First-principles data

half-Heusler CoNbSb in F-43m / r²SCAN / shear modulus G 58 GPa / Young's modulus 156 GPa
AgAlMg2Te4 in I-42m, fluorine at the tellurium position / r2SCAN+rVV10 with HSE06 band edges / (-1/+1) transition level above the valence band 1.40 eV / (-1/+1) transition level below the conduction band 1.27 eV